Calculated properties

With DFT (r2SCAN), we obtain for CaAuIn (P-6m2) an avg. Bader vol. (Ca) of 14.3 Å³, an avg. Bader vol. (Au) of 31.3 Å³ and an avg. Bader vol. (In) of 27.1 Å³. Calculations on Ca2ZnO3 (Cmc21) (at 600 K) with DFT (r2SCAN) yield a v_median of heat carriers along the axis of largest κ of 3.0 km/s and a median heat-carrier lifetime in the most thermally conductive direction of 4.6 ps. With DFT (r2SCAN), we obtain for D022 TaPd3 (I4/mmm) a shear modulus of 92 GPa and a Young's modulus of 245 GPa. Calculations on LuAu2AgGa2 (P-3m1) with r2SCAN+D3(BJ)+SOC yield a calculated band-gap energy of 0.00 eV. Calculations on a F atom occupying a Se lattice site in AgCuHgSiSe4 (I-4) with DD-RSH-CAM yield a (+1/0) level relative to the valence band maximum of 1.12 eV and a (+1/0) level's depth below the conduction band minimum of 0.00 eV. Calculations on Sc3RhGa3Si2 (P-62m) with DFT (r2SCAN) yield a real part of the dielectric constant at a wavelength of 633 nm of 10 and an ε″(633 nm) of 21. With DFT (r2SCAN), we obtain for Y3Rh9Zn3Si2 (P-62m) a ρλ figure of merit along the worst transport axis of 27.3 ×10⁻¹⁶ Ω m². With DFT (PBEsol), we obtain for a (100)-oriented TaCo4Ga3 surface (I4/mmm) (4.1 Å film) a net magnetization of 0.00 μB/atom. With DFT (r2SCAN), we obtain for CaCu4Si3 (P4/mmm) a size of the Cu NMR quadrupolar coupling CQ of 10.9 MHz and a maximum copper nuclear quadrupole resonance (NQR) frequency of 5.49 MHz. Calculations on CrCoNi3 (P21/m) with DFT (r2SCAN) yield a density of states at the Fermi level of 0.95 per eV per atom. With DFT (r2SCAN), we obtain for an isolated W solute atom in CaF2-type CoSi2 (remark: it replaces Si) a dissolution enthalpy under solute-saturated conditions of 1.19 eV and a ΔV of 6.4 Å³ per solute atom. With DFT (r2SCAN), we obtain for ZnTiN2 (Pna21) (at 600 K) an a-axis lattice thermal conductivity of 11 W/(m K), a lattice thermal conductivity along [010] of 11 W/(m K) and a κph ∥ c of 11 W/(m K). With DFT (PBEsol), we obtain for Ca6Te2S3Se (C2) (on the lattice of Sr6Te2S3Se) a wavenumber of the lowest-lying optical phonon at the Brillouin zone centre (negative if imaginary) of 22.46 cm-1, an average high-frequency dielectric constant of 5.565 and an isotropically averaged refractive index n(λ → ∞) of 2.359. Calculations on RbVBr3 (P63/mmc) with r2SCAN+U+rVV10 yield a theoretical density of 4.22 g/cc. Calculations on In4AlAs5 (R3m) with MACE-MPA-0 (machine-learned potential) yield a wavenumber of the lowest-lying optical phonon at the Brillouin zone centre (negative if imaginary) of 30.78 cm-1. With r2SCAN+rVV10, we obtain for glassy Si0.62Ca0.38O1.22N0.27 (remark: a learned potential made the glass) a mass per unit volume of 2.81 g/cc. Calculations on a (10-10)-oriented Sc4Pd2AgIn surface (R-3m) (5.5 Å film) with hybrid DFT (HSE06) (remark: doubtful: it includes the strain energy of another functional's geometry) yield a surface energy γ of 1.32 J/m². Calculations on YZn11Al (Imm2) with DFT (r2SCAN) yield a theoretical density of 7.00 g/cc, a signed distance to the hull of all other phases (positive above) of -1 meV atom⁻¹, a cohesive energy (E_coh) of 2.05 eV per atom and a N(EF) of 0.22 per eV per atom. With r2SCAN with HSE06 band edges, we obtain for a Li atom occupying a Ca lattice site in calcio-olivine (Ca2SiO4) (site 4a at 0 0 0, in the growth that favours it most) (remark: further charges may be stable) a formation energy in the +1 charge state with the Fermi level at the valence band maximum of 2.32 eV, a formation energy in the 0 charge state with the Fermi level at the valence band maximum of 1.39 eV and a formation energy in the -1 charge state with the Fermi level at the valence band maximum of 3.14 eV. As measured, the interface of ZnSe with AlAs has a valence band offset of 0.4 eV (AlAs's edge is the higher). With r2SCAN+rVV10 with HSE06 band edges, we obtain for cubic ZnSe(100)/cubic AlAs(100), fit 2 a hole barrier from ZnSe into AlAs of -0.11 eV. Calculations on C22H18Br4O4 (C2/m) with hybrid DFT (HSE06) yield a calculated smallest valence-to-conduction band separation at the same k-point of 0.72 eV and a calculated band gap including spin-orbit coupling of 0.71 eV. With DFT (r2SCAN), we obtain for tetragonal TaO(PO4) a bulk modulus of 101 GPa. Calculations on InGaS3 (Cmc21) (-1% uniaxial strain along [100]) with HSE06+D3(BJ) yield a volume per atom of 21.4 Å^3/atom. Calculations on La2SbSe (R-3m) with OFR2 yield a near-Fermi-level density of states (DOS, window half-width ≈ 0.2 eV) of 0.438 states/eV per atom and a ⟨vF⟩ of 5.557 10⁵ m/s. Calculations on In4Se3S (Pmn21) with r2SCAN+rVV10 yield a hole eff. mass (b direction) of 0.80 m_e, a hole effective mass along the a axis of 1.1 m_e and a c-axis hole mass mh,c of 1.2 m_e. Calculations on CaBe2As2 (P-3m1) with DFT (LDA) yield a formation enthalpy of -0.67 eV per atom. With DFT (r2SCAN), we obtain for Ca2Ir4Ga3Ge (P-4m2) an orbital-resolved DOS at EF for Ca 3d (eV⁻¹ per Ca atom) of 0.21, an orbital-resolved DOS at EF for Ir 5d (eV⁻¹ per Ir atom) of 0.39, an orbital-resolved DOS at EF for Ga 4s (eV⁻¹ per Ga atom) of 0.058, an orbital-resolved DOS at EF for Ga 4p (eV⁻¹ per Ga atom) of 0.32, an orbital-resolved DOS at EF for Ge 4s (eV⁻¹ per Ge atom) of 0.044 and an orbital-resolved DOS at EF for Ge 4p (eV⁻¹ per Ge atom) of 0.37. With hybrid DFT (HSE06), we obtain for MgBeSe2 (Pna21) a calculated band-gap energy of 4.12 eV. With DFT (r2SCAN), we obtain for Y2IrAu (Fm-3m) a ħω_p (intraband, unscreened) of 5.79 eV, a lowest plasmon energy of 11.33 eV, a quasi-static Q_LSPR (−ε1/ε2) at 633 nm of 0.09, a solar absorptance at zero transmittance of 40 %, a fraction of daylight transmitted by a 10-nm-thick film of 42 % and a mean imaginary part of the interband dielectric function from 800 to 2500 nm of 24. Calculations on mobile electrons in Hg2ZnSe3 (Cc) with r2SCAN with spin–orbit coupling (remark: The undoped crystal's own electrons and holes change the coefficient by 10 μV/K or more up to 10¹⁸ per cm³ at 600 K and up to 10¹⁹ at 900 K, and the second set's often at heavier doping and lower temperature too. Those values hang on the gap, and on giving electrons and holes the same relaxation time. r2SCAN usually makes a gap too narrow. HSE06 gives these bands a gap of 0.47 eV) yield a peak thermoelectric power factor per relaxation time at room temperature of 0.50 ×10¹⁰ W/(m K² s), a peak thermoelectric power factor per relaxation time at 600 K of 1.8 ×10¹⁰ W/(m K² s) and a peak thermoelectric power factor per relaxation time at 900 K of 3.7 ×10¹⁰ W/(m K² s). With DFT (r2SCAN), we obtain for SiCO2Cl (C2/m) (remark: without LO-TO splitting) a maximum zone-center phonon frequency (no LO-TO splitting) of 1695 cm-1. With WC, we obtain for a 2D sheet of WMoS3Se (+2% uniaxial strain in its plane, at right angles to a shortest lattice vector, other dimensions held) an effective mass of electrons of 0.36 m_e.